compound, space group, case, method, result
C₇H₈BNO₂(001) slab, "P2₁2₁2₁, orthorhombic", "H termination above CH, H, H, CO, H, BO, C, HN and CH, from the bulk band edges", r²SCAN+rVV10, conduction band minimum below the vacuum level 2.55 eV
K₃SbS₃(100) slab, "P2₁3, cubic", -, r²SCAN+rVV10, surface ionization energy 4.22 eV
ZnPtRh₂, "I4̄m2, tetragonal", -, r2SCAN, reflection dip wavelength λ_dip 530 nm; reflectance at the dip 64 %
NbSiB, "Pmmm, orthorhombic", -, "phonons alone in r²SCAN, at 300 K", "r2SCAN electron mean free path at room temperature, including any spin-orbit correction 14.7 nm; ρph(300 K) from r2SCAN with any SOC correction 17.24 μΩ-cm"